formula, space group, case, theory, remark, result
zinc blende cadmium sulfide, -, interstitial iron, r²SCAN with HSE06 band edges, further charges may be stable, full width at half maximum of the emission band at room temperature for hole capture at charge +1 0.51 eV
GaAl7O12, "R-3, #148", "nitrogen-for-oxygen substitution, 18f lattice site located at 0.0, 0.16, 0.25", r²SCAN with HSE06 band edges, -, full width at half maximum of the emission band at room temperature for electron capture at charge 0 0.80 eV
zircon-type terbium phosphate, -, carbon-for-oxygen substitution, r²SCAN with HSE06 band edges, further charges may be stable, full width at half maximum of the emission band at room temperature for hole capture at charge -1 0.73 eV
Sr5SeS4, "C2/m, #12", "lithium-for-strontium substitution, 4i site at (0.4, 0, 0.6)", r²SCAN+rVV10 with HSE06 band edges, -, full width at half maximum of the emission band at room temperature for electron capture at charge 0 0.40 eV
hexagonal lithium peroxide, -, carbon-for-oxygen substitution, r²SCAN with HSE06 band edges, further charges may be stable, full width at half maximum of the emission band at room temperature for electron capture at charge +1 1.03 eV
K2ThSeS2, C2/m, Y on Th's site, r²SCAN+rVV10 with HSE06 band edges, -, full width at half maximum of the emission band at room temperature for electron capture at charge 0 0.54 eV
Mg2ZnO3, "Cmc21, #36", cerium-for-zinc substitution, r²SCAN with HSE06 band edges, further charges may be stable, full width at half maximum of the emission band at room temperature for hole capture at charge +1 0.57 eV
SrCaSn, "Pnma, #62", boron-for-tin substitution, r²SCAN with HSE06 band edges, -, full width at half maximum of the emission band at room temperature for hole capture at charge -1 0.22 eV
Bi4Se3S3, "Pmc21, #26", "sulfur-on-bismuth antisite, at (0.5, 0.21, 0.65) on the 2b Wyckoff position", r²SCAN+rVV10 with HSE06 band edges, further charges may be stable, full width at half maximum of the emission band at room temperature for hole capture at charge -1 0.30 eV
Zn2SnSiP4, "I-4, #82", vanadium-for-tin substitution, r²SCAN with HSE06 band edges, -, full width at half maximum of the emission band at room temperature for electron capture at charge 0 0.22 eV
Ba2(BO3)Br, "P-3m1, #164", bromine vacancy defect, r²SCAN with HSE06 band edges, -, full width at half maximum of the emission band at room temperature for hole capture at charge 0 0.48 eV
PdGeO4, "C2/m, #12", native germanium interstitial, r²SCAN+rVV10 with HSE06 band edges, further charges may be stable, full width at half maximum of the emission band at room temperature for hole capture at charge +3 0.45 eV